DFT results

When NaSrSb in Pnma is calculated with HSE06+D3, the unit cell volume is 355.2 Å³, the number of formula units Z is 4 and the volume per atom is 29.60 Å³.
When Ba₂IrPdZn₆ in Fm-3m is calculated with DFT (r2SCAN), the unit cell volume (40 atoms) is 928.8 Å³ and the volume per atom is 23.22 Å³.
When B2 MnZn in Pm-3m is calculated with PET-OMat-S (machine-learned potential), the unit cell volume (Z = 1) is 27.22 Å³ and the volume per atom is 13.61 Å³.
We ran r2SCAN+rVV10 on Mo₄BS₈Br₃ in P-6 and found that its unit cell volume is 346.6 Å³ and its number of formula units Z is 1.
We ran PET-MAD-S 1.6+D3(BJ) (machine-learned potential) on wurtzite BeTe in P63mc and found that its unit cell volume is 89.09 Å³ and its number of atoms in the cell is 4.
When NiAs-type cobalt monoantimonide in P6₃/mmc is calculated with SevenNet-0 (machine-learned potential), the unit cell volume (4 atoms) is 67.76 Å³.
When Ag₆InSn in P4/mmm is calculated with DFT-PBEsol, the unit cell volume (Z = 1) is 143.8 Å³.
When tetragonal bismuthyl chloride is calculated with LAK, the unit cell volume (Z = 2) is 118.7 Å³.
We ran DFT (r2SCAN) on InGaB2Sb4 in Cm and found that its unit cell volume is 392.0 Å³ and its number of atoms in the cell is 16.
When CoRu₇ in Fm-3m is calculated with DFT (r2SCAN), the unit cell volume (Z = 4) is 421.4 Å³.
We ran PBE+U on Na₂Ni₂Zn₄O₇ in P4₂/mnm and found that its unit cell volume (30 atoms) is 381.0 Å³.
We ran r2SCAN+rVV10 on Sc₅As₄Te in Immm and found that its unit cell volume is 425.0 Å³ and its number of atoms in the cell is 20.
When In₂AgSn₂ in P-3m1 is calculated with optB88-vdW, the unit cell volume (Z = 1) is 144.8 Å³ and the volume per atom is 28.95 Å³.
We ran DFT-PBE on NbO-type molybdenum mononitride and found that its unit cell volume is 69.36 Å³ and its number of formula units Z is 3.
We ran DFT (LDA) on SnSSe in P3m1 and found that its unit cell volume is 212.3 Å³ and its number of atoms in the cell is 9.
When FeRu in R-3m is calculated with PET-OMat-S (machine-learned potential) (remark: not the ground state), the unit cell volume (hexagonal axes) is 77.31 Å³ and the number of atoms in the cell is 6.
We ran DFT-PBEsol on ZrSi2C3 in Cm and found that its unit cell volume is 144.8 Å³ and its number of atoms in the cell is 12.
When CrMg₆ in Fm-3m is calculated with DFT (r2SCAN) (remark: not the ground state), the unit cell volume is 651.1 Å³, the number of atoms in the cell is 28 and the volume per atom is 23.25 Å³.
We ran r2SCAN+SOC on Sr₂PN in Cm and found that its unit cell volume (Z = 4) is 428.3 Å³.
We ran PET-OMat-S (machine-learned potential) on BaIr2B2 in I4/mmm and found that its unit cell volume (Z = 2) is 182.8 Å³.
When Y₆CN₂O₃ in C2/m is calculated with SevenNet-0 (machine-learned potential), the unit cell volume is 354.1 Å³ and the number of atoms in the cell is 24.
When W5MoAl2 in P-4m2 is calculated with hybrid DFT (HSE06), the unit cell volume is 121.6 Å³ and the number of atoms in the cell is 8.
We ran DFT (r2SCAN) on RbNaCd₂Bi₂ in Amm2 and found that its unit cell volume (12 atoms) is 413.9 Å³ and its volume per atom is 34.49 Å³.
We ran r2SCAN+rVV10 on Pt7Au3Se20 in C2/m and found that its unit cell volume is 1241 Å³ and its number of atoms in the cell is 60.
We ran rVV10 on C₂₂H₁₇N in C2 and found that its unit cell volume (Z = 2) is 747.2 Å³.
We ran r2SCAN+rVV10 on LiBiO₂(OH)₂ in P2₁/c and found that its unit cell volume (Z = 4) is 310.1 Å³.
We ran MACE-MPA-0 (machine-learned potential) on Sc₂NiAl₃ in R-3m and found that its unit cell volume (hexagonal axes, 18 atoms) is 301.9 Å³.
When Ti₆CuTeSe in P-6 is calculated with hybrid DFT (HSE06), the unit cell volume (Z = 1) is 148.1 Å³.
We ran DFT (r2SCAN) on beryllium silicon nitride in Pbam and found that its unit cell volume is 134.2 Å³ and its number of formula units Z is 4.
We ran r2SCAN+SOC on Ta3In in Pm-3n and found that its unit cell volume is 148.7 Å³, its number of formula units Z is 2 and its volume per atom is 18.58 Å³.
When NaSnSb in R3m is calculated with PET-OMat-S+D3(BJ) (machine-learned potential), the unit cell volume (hexagonal axes) is 274.1 Å³, the number of atoms in the cell is 9 and the volume per atom is 30.46 Å³.
When Ti2Pd3 in C2/m is calculated with DFT (LDA), the unit cell volume (Z = 2) is 144.8 Å³ and the volume per atom is 14.48 Å³.